First-principles data

HgMn5Cl12 (No. 12); DFT-HSE06; theoretical E_gap: 3.72 eV